At the r²SCAN level, cubic AgPd5Se8 [#216] shows a cell volume V of 1207 Å³ and a number of formula units Z of 4.
At the r²SCAN level, cubic HfPtCuIn [#216] shows a unit cell volume (Z = 4) of 270.8 Å³.
According to SevenNet-0 (machine-learned potential), tetragonal PdIrGe [#129] has a unit cell volume (6 atoms) of 94.20 Å³.
According to GGA-PBEsol, cubic Ag6SbAsO8 [#195] has a volume of the conventional unit cell of 232.7 Å³ and a number of atoms in the cell of 16.
At the HSE level, Cu4Mg2SiGeS8 [Pm] shows a conventional cell volume of 308.6 Å³ and a number of formula units Z of 1.
According to GGA-PBEsol, monoclinic SrTl2As2 [#12] has a cell volume V (Z = 2) of 294.2 Å³.
According to r²SCAN+D3(BJ), orthorhombic In3B3N4As2 [#38] has a cell volume V of 395.8 Å³ and a number of formula units Z of 2.
At the SOGGA level, monoclinic Na5AuBrCl3 [#8] shows a unit cell volume of 468.8 Å³ and a number of formula units Z of 2.
At the GGA-PBEsol level, cubic Si7C [#215] shows a unit cell volume (8 atoms) of 137.3 Å³.
According to r²SCAN, trigonal Ti4P3S [#164] has a cell volume V (8 atoms) of 122.8 Å³ and a volume per atom of 15.35 Å³.
According to r²SCAN, orthorhombic Y8P4TeSe3 [#44] has a cell volume (32 atoms) of 775.9 Å³.
At the HSE level, Ca3Ga3Ge2SbO14 [P321] shows a unit cell volume of 293.5 Å³, a number of formula units Z of 1 and a volume per atom of 12.76 Å³.